First-principles data

At the HSE06 hybrid DFT level, Cs4Sb2O5 (Cm) shows a mean electron mass of 1.01 m_e. According to r²SCAN+U, Sr3ScCrO6 (R-3c) has a mean electron mass of 2.40 m_e. According to r2SCAN meta-GGA, AgAlHfSe4 (No. 82) has a mean electron mass of 0.73 m_e. At the HSE06 with spin-orbit coupling where it matters, over all directions level, ScSbS3 (No. 62) (carriers: electrons) shows a mean electron mass of 0.48 m_e. At the r2SCAN meta-GGA level, Cd5SeTe4 (I-4) (+2.25% shear strain between [110] and [001]) shows a mean electron mass of 0.09 m_e. At the r²SCAN+U+rVV10 level, CoUI6 (No. 2) shows a mean electron mass of 5.40 m_e. At the HLE17 level, Cd2SeS (No. 26) shows a mean electron mass of 0.18 m_e. According to WC, Cs4Au2PBi (No. 38) has a mean electron mass of 0.27 m_e.